According to r2SCAN+U, NaMo2O2(PO4)(P2O7) (P-1) has a unit cell volume (Z = 2) of 508.4 Å³ and a volume per atom of 13.38 Å³. At the r2SCAN+rVV10 level, Y2NI3 (C2/m) shows a cell volume (24 atoms) of 737.3 Å³ and a volume per atom of 30.72 Å³. At the revPBE+D3(BJ) level, CuAu-ordered GaInP2 (P-4m2) shows a cell volume of 90.07 Å³ and a number of formula units Z of 1. At the r2SCAN+SOC level, V3Mo8 intermetallic (C2/m) shows a cell volume of 328.6 Å³ and a number of atoms in the cell of 22.